Computed values

CdPbGeO4 (No. 26), +1.6% (100) biaxial strain / r2SCAN meta-GGA (remark: without LO-TO splitting) / top optical phonon: 529 cm-1
VNi3Pt6 intermetallic (No. 11) / r2SCAN meta-GGA / field gradient Vzz (V): -1.17 ×10²¹ V/m² / field gradient's asymmetry (V): 0.28 / quadrupole coupling size (V): 1.46 MHz / highest NQR line (V): 0.311 MHz
junction between β-Ga2O3 and β-Al0.75Ga1.25O3, coherently strained to (001)-oriented β-Al0.25Ga1.75O3 / a dielectric-dependent hybrid + SOC (remark: this method failed a lab check: barrier for holes) / hole barrier from the first layer into the second: 0.056 eV
NiSi0.5Ge0.5(010)/Si0.5Ge0.5(001), O interstitial at the interface, areal density 1.62 × 10¹⁴ cm⁻² / HSE06 hybrid DFT (remark: another sort of site lies lower; an idealized interface; the same calculation in r2SCAN failed its lab check) / segregation energy (from the interior of Si0.5Ge0.5): -0.35 eV / segregation energy (from the interior of NiSi0.5Ge0.5): -3.02 eV / partition energy (inside NiSi0.5Ge0.5 less inside Si0.5Ge0.5): 2.67 eV / shift of the electron barrier (doped less clean): 0.04 eV
ordered Hf0.5Zr0.5In (No. 123) / r2SCAN meta-GGA / interband ε2 (0.5 eV): 31 / interband ε2 (0.75 eV): 19 / interband ε2 (1 eV): 13 / interband ε2 (1.25 eV): 16 / interband ε2 (1.5 eV): 19 / interband ε2 (2 eV): 17
RaPt2 intermetallic (No. 191) / r²SCAN+rVV10 / theoretical band gap: 0.00 eV
Zn6Ga5Al (C2/m) / r2SCAN meta-GGA / permittivity at 633 nm (ε1): -22 / permittivity at 633 nm (ε2): 34
WMo4Si3 (tungsten molybdenum silicide) (No. 140) / r2SCAN meta-GGA / states at the Fermi level: 0.51 per eV per atom
ordered Cu3Ga0.5Al0.5 (No. 187) / r2SCAN meta-GGA (remark: metallic, and in good metals electrons carry most of the heat) / electronic thermal conductivity by Wiedemann Franz at 300 K: 150 W/(m K) / bulk over shear modulus: 2.83 / longitudinal sound speed: 5.19 km/s / transverse sound speed: 2.55 km/s / mean sound speed: 2.86 km/s / Debye temperature: 371 K / minimum lattice thermal conductivity: 1.1 W/(m K)
Ti5TaPt2 intermetallic (No. 115) / r2SCAN meta-GGA / plasma frequency: 3.34 eV / rms Fermi velocity: 3.08 ×10⁵ m/s / resistivity times mean free path: 14.6 ×10⁻¹⁶ Ω m² / lowest plasma frequency: 3.11 eV / highest plasma frequency: 3.45 eV / resistivity times mean free path along best axis: 13.9 ×10⁻¹⁶ Ω m²
La3Ru4Ge4 (I-43m) / r2SCAN meta-GGA / unscreened plasma energy of free electrons: 2.94 eV / lowest plasmon: 13.81 eV / sunlight absorbed by an opaque piece: 50 % / daylight through a 10 nm film: 23 % / mean interband ε2 from 800 to 2500 nm: 16
Ag2CdSnSeS3 (No. 8) / r²SCAN+rVV10 / electron density of states mass: 0.11 m_e / effective density of conduction states at 300 K: 9.3e+17 per cm³ / distance to the next conduction band: 2.16 eV / hole mass: 0.72 m_e / hole density of states mass: 1.2 m_e / effective density of valence states at 300 K: 3.4e+19 per cm³
NbSbO4 (Pnna) / r2SCAN meta-GGA (remark: has imaginary modes; without LO-TO splitting) / top optical phonon: 917 cm-1
Sr2CuF6 (strontium copper fluoride) (No. 32) / r²SCAN+U / magnetisation: 0.087 T
NbMoPd4 (Pmmm) / r2SCAN meta-GGA / field gradient Vzz (Nb): -3.73 ×10²¹ V/m² / field gradient's asymmetry (Nb): 0.44 / quadrupole coupling size (Nb): 28.9 MHz / highest NQR line (Nb): 4.73 MHz / field gradient Vzz (Mo): -1.46 ×10²¹ V/m² / field gradient's asymmetry (Mo): 0.26
GdMoO4 (gadolinium molybdenum oxide) (No. 141) / r²SCAN+U / distance to the next valence band of its spin: 0.22 eV
C10H16N2O4 (No. 14) / r²SCAN+rVV10 / mean Bader charge (C): 0.55 e / mean Bader charge (H): 0.13 e / mean Bader charge (O): -1.24 e / mean Bader charge (N): -1.31 e
MgPuO4 (magnesium plutonium oxide) (No. 14) / r²SCAN+U / nearest neighbours (Pu–O): 1.90 Å / nearest neighbours (Mg–O): 1.99 Å
FeCl4 (iron chloride) (No. 65) / r²SCAN+U+rVV10 / volume: 22.7 Å³/atom
CaPtAs (calcium platinum arsenide) (No. 109) / r2SCAN meta-GGA / quadrupole coupling size (As): 29.4 MHz / highest NQR line (As): 15.1 MHz
ZnAlPSe (No. 160), F substitutional on Se, growth conditions giving the lowest defect formation energy / r²SCAN with HSE06 band edges / formation energy with Fermi level at valence band top (charge +1): 0.20 eV / formation energy with Fermi level at valence band top (charge 0): 2.55 eV / formation energy with Fermi level at valence band top (charge -1): 4.19 eV / formation energy with Fermi level at valence band top (charge -2): 7.30 eV / formation energy with Fermi level at valence band top (charge -3): 10.56 eV
SrSe2 (I4/mcm), electrons / r²SCAN + SOC (remark: The undoped crystal's own electrons and holes change the coefficient by 10 μV/K or more up to 10¹⁸ per cm³ at 900 K, and the second set's often at heavier doping and lower temperature too. Those values hang on the gap, and on giving electrons and holes the same relaxation time. r2SCAN usually makes a gap too narrow. HSE06 gives these bands a gap of 1.47 eV) / highest power factor over relaxation time (300 K): 32 ×10¹⁰ W/(m K² s) / highest power factor over relaxation time (600 K): 95 ×10¹⁰ W/(m K² s) / highest power factor over relaxation time (900 K): 150 ×10¹⁰ W/(m K² s)
ZnCd2Se3 (zinc cadmium selenide) (No. 24) / DFT (PBEsol) / energy of mixing from ZnSe and CdSe in the P6222 structure: 10.44 meV/atom
YAgHg2F8 (yttrium silver mercury fluoride) (No. 139) / r2SCAN meta-GGA / theoretical band gap: 0.81 eV
Mg2NF (I41/amd), O on N's site, in the growth that favours it most / r²SCAN with HSE06 band edges / formation energy with Fermi level in mid gap: 0.10 eV
C4H12CuN10O8 (No. 14) / r²SCAN+rVV10 shifted to the HSE06 gap / refractive index at 589 nm (at 7° from c): 1.68 / refractive index at 589 nm (nearly perpendicular to the bc plane): 1.96 / refractive index at 589 nm (along b): 2.11
YHf4Ir5 intermetallic (No. 123) / r2SCAN meta-GGA / width of hyperbolic range: 0.05 eV / mean interband ε2 from 800 to 2500 nm: 35
tetragonal Ba4Sb2O(101) on trigonal CaMg2Bi2(0001) / r²SCAN+rVV10 with HSE06 band edges / conduction offset (film less substrate): -0.22 eV
Ag2BeSnS4 (I-4), Sn on Ag's site, site 2c at 0 0.5 0.25, in the growth that favours it most / r²SCAN with HSE06 band edges / formation energy with Fermi level in mid gap: 1.41 eV
C6H4KNO3 (No. 14) / r²SCAN+rVV10 / mean Bader basin volume (K): 18.6 Å³ / mean Bader basin volume (C): 9.9 Å³ / mean Bader basin volume (O): 15.0 Å³ / mean Bader basin volume (N): 7.2 Å³ / mean Bader basin volume (H): 6.6 Å³
Pt3Al (Pm-3m), +1.6% biaxial strain in the (110) plane, other dimensions held / MN12-SX / theoretical band gap: 0.00 eV
Ta0.6Si0.4O2.3 on Si3Ge / r²SCAN with hybrid band edges (remark: a learned potential made the glass; this method failed its lab check) / electron barrier: 1.189 eV / hole barrier: 4.275 eV